Simulation summary

Zn2Ga2O5 (R3m), interstitial Co by a hydrogen-like model (on r2SCAN's band mass) (remark: a hydrogen-like estimate) => donor ionization energy ΔE$_{D}$ from the conduction band edge 0.02 eV
CsBi$_{4}$Te$_{6}$ (caesium bismuth telluride) (C2/m) by DFT-r2SCAN => harmonic mean of the directional hole effective masses 0.185 m_e